DFT results

Mg (0001) deposited on ScGe2 (010) / r2SCAN+rVV10 / work of interfacial separation: 2.33 J/m2 / smallest cross-interface atomic separation: 2.72 angstrom / Φ(film) − Φ(substrate): -1.25 eV
NaAlF4 (010) deposited on GeSb2Te4 (0001) / r2SCAN+rVV10 / work of interfacial separation: 0.211 J/m2 / smallest cross-interface atomic separation: 3.25 angstrom / interfacial dipole: -0.0858 eV